DFT results

We ran HISS on ordered Mo0.75W0.25O3 [Cm] (under biaxial strain of +1.2% in the (001) plane) and found that its calculated electronic band gap is 3.27 eV.